{"formula": "TiV4Mn5", "sg": "P4/mmm, No. 123", "xc": "DFT (r2SCAN)", "shortest V–Mn bond length [Å]": 2.53, "shortest Ti–Mn bond length [Å]": 2.63}
{"formula": "Sr2ZrIrO6", "sg": "I4/m, No. 87", "xc": "DFT (r2SCAN)", "mean atomic volume [Å^3/atom]": 13.1}
{"formula": "Cr2NiIr", "sg": "P4/mmm, No. 123", "xc": "DFT (r2SCAN)", "spectral reflectance R(λ) at 450 nm [%]": 65, "spectral reflectance R(λ) at 550 nm [%]": 66, "spectral reflectance R(λ) at 633 nm [%]": 57, "spectral reflectance R(λ) at 650 nm [%]": 56}
{"formula": "Hf4In", "sg": "Immm, No. 71", "xc": "TPSS", "electronic density of states near the Fermi level (within about 0.4 eV) [states/eV per atom]": 1.024}